DFT results

Calculations on Cs4Zn3F10 (Cmce) with r2SCAN yield a formation energy per atom of -2.8 eV per atom.
With r2SCAN+SOC, we obtain for Hg4ZnS4Te (Imm2, No. 44) (remark: doubtful: it includes the strain energy of another functional's geometry) a formation energy per atom of -0.4 eV per atom.